DFT results

According to r²SCAN, rhombohedral Sc2ZrTi2N5 [R-3m, rhombohedral] has an area-averaged γ of the equilibrium crystal shape (ECS) of 1.42 J/m², a proportion of the equilibrium particle surface occupied by the dominant facet type of 100 %, a degree of flatness of the equilibrium particle shape of 1, an elongation of the Wulff shape of 1, an equilibrium morphology sphericity of 0.81 and an E_f of a 5 nm nanoparticle of -1.890 eV/atom.
According to r²SCAN, hexagonal GeNb3S6 [P63/mcm, hexagonal] has an area-averaged γ of the equilibrium crystal shape (ECS) of 0.28 J/m², a proportion of the equilibrium particle surface occupied by the dominant facet type of 80 %, a degree of flatness of the equilibrium particle shape of 8.63 and an elongation of the Wulff shape of 1.
According to GGA-PBEsol, WO3 [P6/m] has an area-averaged γ of the equilibrium crystal shape (ECS) of 0.54 J/m², a proportion of the equilibrium particle surface occupied by the dominant facet type of 72 %, a degree of flatness of the equilibrium particle shape of 1, an elongation of the Wulff shape of 1.96, an equilibrium morphology sphericity of 0.87 and an E_f of a 5 nm nanoparticle of -2.132 eV/atom.